LiCu3 (R-3m)
functional: DFT-LDA
unit cell volume (hexagonal axes): 130.9 Å³
number of atoms in the cell: 12

SrO2 (strontium peroxide) (I4/mmm, No. 139)
functional: HSE06 hybrid DFT
volume of the unit cell: 83.88 Å³
number of atoms in the cell: 6
volume per atom: 13.98 Å³

CrNi2Sn (Pm-3m, No. 221)
functional: MACE-MPA-0 (machine-learned potential)
remark: not the ground state
unit-cell volume: 226.4 Å³
number of atoms in the cell: 16

SrCuSb2 (P4/nmm, No. 129)
functional: r²SCAN+rVV10
volume of the conventional unit cell (8 atoms): 207.2 Å³

FeNi4Cu2 (C2/m, No. 12)
functional: HSE12s
remark: doubtful: it relaxed to a cell whose proportions differ from the given one's by over 8%
unit-cell volume: 176.0 Å³
number of formula units Z: 2
volume per atom: 12.57 Å³

Mg2Cu (Fm-3m)
functional: DFT (PBEsol)
cell volume V: 240.3 Å³
number of atoms in the cell: 12

Rb2HgSn (Cmcm, No. 63)
functional: r2SCAN meta-GGA
unit cell volume: 670.2 Å³
number of atoms in the cell: 16

Bi7SbS12 (Pm, No. 6)
functional: r²SCAN+D3(BJ)
unit cell volume: 498.9 Å³
number of atoms in the cell: 20
volume per atom: 24.94 Å³

InAl3N4 (P3m1)
functional: revPBE+D3(BJ)
unit-cell volume (8 atoms): 92.88 Å³

Cd5STe2Se2 (P1)
functional: PET-OMAD-S (machine-learned potential)
cell volume: 296.5 Å³
number of formula units Z: 1

YPt4In (Cmc21, No. 36)
functional: r2SCAN meta-GGA
unit-cell volume: 436.3 Å³
number of formula units Z: 4

In2Al6AsPSb6 (Cm, No. 8)
functional: PET-OMat-S (machine-learned potential)
unit cell volume: 944.3 Å³
number of formula units Z: 2

VCrP (P-62m, No. 189)
functional: DFT (PBEsol)
unit cell volume: 104.5 Å³
number of formula units Z: 3
volume per atom: 11.61 Å³

ZnScSe2 (P4/mmm)
functional: DFT-LDA
unit cell volume: 76.48 Å³
number of atoms in the cell: 4
volume per atom: 19.12 Å³

Nb3Ru4Al (R-3m, No. 166)
functional: DFT (PBEsol)
unit cell volume (hexagonal axes, 24 atoms): 357.6 Å³

LuScPd4Ag4 (Amm2, No. 38)
functional: DFT (PBEsol)
unit cell volume: 329.0 Å³
number of formula units Z: 2
volume per atom: 16.45 Å³

CdV2O6 (C2/m)
functional: BLYP
volume of the unit cell: 272.5 Å³
number of formula units Z: 2
volume per atom: 15.14 Å³

Ag3SeAt (P21, No. 4)
functional: r²SCAN+rVV10
unit cell volume: 251.5 Å³
number of atoms in the cell: 10

HfWO4 (P4/mmm, No. 123)
functional: DFT (PBEsol)
unit-cell volume: 60.84 Å³
number of formula units Z: 1

Sc3InN4 (Cmmm)
functional: DFT (PBE)
unit cell volume (16 atoms): 190.7 Å³

La2Rh (R-3m, No. 166)
functional: DFT-LDA
remark: doubtful: it relaxed to a cell whose proportions differ from the given one's by over 8%
volume of the conventional unit cell (hexagonal axes, 9 atoms): 253.2 Å³

LaOBr (P4/nmm)
functional: DFT (PBE)
remark: it relaxed far from the starting structure
unit cell volume (6 atoms): 147.7 Å³
volume per atom: 24.62 Å³

rock-salt yttrium bismuthide
functional: r2SCAN meta-GGA
unit-cell volume: 252.6 Å³
number of atoms in the cell: 8
volume per atom: 31.57 Å³

ordered Hg0.75Cd0.25Se0.25S0.25Te0.5 (Pm, No. 6)
functional: PET-OMat-S (machine-learned potential)
cell volume: 521.8 Å³
number of atoms in the cell: 16